First-principles data

Mg5Zn2AlSbTe7 (Pmm2) / r²SCAN+rVV10 / net magnetic moment 0.00 μB per atom
AgRhF₆ (P2₁/c, monoclinic) / r2SCAN meta-GGA / net magnetic moment 0.25 μB per atom